DFT results

HSE06 + spin-orbit coupling run on orthorhombic Ca2Ge finished: undoped Seebeck coefficient (a, 600 K) = 463 μV/K, undoped Seebeck coefficient (a, 900 K) = 279 μV/K, undoped Seebeck coefficient (b, 600 K) = -659 μV/K, undoped Seebeck coefficient (b, 900 K) = -480 μV/K, undoped Seebeck coefficient (c, 600 K) = -364 μV/K, undoped Seebeck coefficient (c, 900 K) = -332 μV/K
DFT (r2SCAN) run on TiPt5Zn4 (space group #123) finished: electrons per atom (filled shells, Ti 3d) = 2.8, band centre from the Fermi level (filled shells, Ti 3d) = -2.46 eV, electrons per atom (filled shells, Pt 5d) = 9.2, band centre from the Fermi level (filled shells, Pt 5d) = -3.64 eV, electrons per atom (filled shells, Zn 3d) = 10, band centre from the Fermi level (filled shells, Zn 3d) = -7.48 eV
r²SCAN shifted to the HSE06 gap run on EuB2S4 (space group #14) finished: refractive index at long wavelengths = 2.22, electronic permittivity = 4.95, refractive index at 589 nm = 2.31, birefringence at long wavelengths = 0.043, birefringence at 589 nm = 0.048, Abbe number = 17
r²SCAN+rVV10 run on amorphous Al76Ba12Sr12 oxynitride with 31% N (remark: a learned potential made the glass) finished: electronic dielectric constant = 3.34, static dielectric constant = 10.9